formula	space group	case	method	remark	result
ordered ZnS₀.₁₂₅Se₀.₈₇₅	R3m, No. 160	neutral antisite S on the Se sublattice (SSe) (site 1 of 7), periodic cell with 48 atoms	HSE06	-	calculated largest energy gap near the Fermi level 2.347 eV; calculated HOMO-LUMO gap 2.347 eV
Fe2Pt5	C2/c	-	r²SCAN	-	elastic constant C46 -22.2 GPa
HfRhGe	P-62m, No. 189	-	r²SCAN	-	electric field gradient Vzz at Hf 3.04 ×10²¹ V/m²; Hf-site field-gradient asymmetry parameter 0.74; unsigned quadrupole coupling constant (QCC) of Hf 247 MHz; position of the highest-frequency peak in the hafnium NQR spectrum 49.9 MHz; electric field gradient Vzz at Rh -2.08 ×10²¹ V/m²; Rh-site field-gradient asymmetry parameter 0.88
Y6InAl5	Immm	-	r²SCAN	-	ρ × λ (worst axis) 26.7 ×10⁻¹⁶ Ω m²
LiAmSiO4	P21/c	-	r²SCAN	-	Am 6d PDOS per atom integrated over occupied states 1.1; Am 6d-band center vs. VBM (occupied states) -4.79 eV; Am 5f PDOS per atom integrated over occupied states 6.2; Am 5f-band center vs. VBM (occupied states) -0.54 eV; Si 3p PDOS per atom integrated over occupied states 0.9; Si 3p-band center vs. VBM (occupied states) -5.78 eV
K2Ni(CO3)2·4H2O	P21/c	at 300 K	r2SCAN+U+rVV10	-	ρc_v 2.21 MJ/(m³ K)
Ag₃Rh₃Co₆Al₄	Cm, No. 8	-	PBEsol	-	average distance from Rh to its 13 nearest neighbors 2.701 Å; average distance from Ag to its 13 nearest neighbors 2.718 Å
Si₂₃.₈P₅.₄Ca₄.₈O₆₆ glass	-	-	r2SCAN+rVV10	a learned potential made the glass; the cells have voids	mass density 2.43 g/cm^3
Sc₄ZrIn₅	P4/mmm, No. 123	-	r²SCAN	-	Sc 3d PDOS per atom integrated over occupied states 1.9; barycentre of the filled part of the Sc 3d band referenced to the Fermi energy -1.42 eV; Zr 4d PDOS per atom integrated over occupied states 3.2; barycentre of the filled part of the Zr 4d band referenced to the Fermi energy -1.56 eV; In 5s PDOS per atom integrated over occupied states 1.1; barycentre of the filled part of the In 5s band referenced to the Fermi energy -5.97 eV
AsTe glass (atomic ratio As:Te = 41:59)	-	-	r2SCAN+rVV10	a learned potential made the glass	mass density 5.383 g/cm^3; average coordination number 2.49; average bond length d_avg 2.659 Å; formation energy E_f 0.116 eV atom⁻¹
alunite (KAl₃(SO₄)₂(OH)₆)	-	-	r²SCAN	-	CBM effective mass 0.51 m0
Pd2BiSb	P-6m2	-	r²SCAN	-	Pd 4d PDOS per atom integrated over occupied states 9.3; barycentre of the filled part of the Pd 4d band referenced to the Fermi energy -3.35 eV; Bi 6s PDOS per atom integrated over occupied states 1.8; barycentre of the filled part of the Bi 6s band referenced to the Fermi energy -11.20 eV; Bi 6p PDOS per atom integrated over occupied states 3.1; barycentre of the filled part of the Bi 6p band referenced to the Fermi energy -3.38 eV